Task: estimate the DFT-HSE06 result for a Mg-on-Cd substitution (Mg_{Cd}) in CdSnAsSb in Cc (1 in 8).
Answer: computed widest gap near the Fermi level 0.255 eV and computed gap between filled and empty levels 0.255 eV

Q: What does DFT-r2SCAN give for Mn substituting for Ge (site 2 of 2) in Ge3N4 in P31c (1 in 12)?
A: The computed widest gap near the Fermi level is 0.489 eV and the computed gap between filled and empty levels is 0.423 eV.

Q: What does r2SCAN+D3(BJ)-ATM give for InGaTe3 in P21/c?
A: The computed widest gap near the Fermi level is 0.928 eV and the computed gap between filled and empty levels is 0.928 eV.

Task: estimate the DFT-HSE06 result for Ga4AlAs2Sb3 in Cm.
Answer: computed widest gap near the Fermi level 1.048 eV and computed gap between filled and empty levels 1.048 eV

Q: What does DFT (LDA) give for a neutral Mg antisite on the Cd site (Mg_{Cd}) in MgCdZnS3 in Cm (36-atom cell)?
A: The computed widest gap near the Fermi level is 1.905 eV and the computed gap between filled and empty levels is 1.905 eV.

Task: estimate the DFT-HSE06 result for a Sb-on-Se substitution (Sb_{Se}) in BeCu2SiSe4 in I-42m (1 in 16) (remark: doubtful).
Answer: computed widest gap near the Fermi level 0.569 eV

Task: estimate the HISS result for BiSF in Pnma.
Answer: computed widest gap near the Fermi level 3.053 eV and computed gap between filled and empty levels 3.053 eV

Q: What does DFT-HSE06 give for a Te-on-S substitution (Te_{S}) (site 2 of 2) in Cd5OS4 in I-4m2 (1 in 12)?
A: The computed widest gap near the Fermi level is 1.519 eV and the computed gap between filled and empty levels is 1.519 eV.